alpha-titanous chloride [R$\bar{3}$] | rev-vdW-DF2 | volume of the unit cell (hexagonal axes): 534.9 Å³ | number of atoms in the cell: 24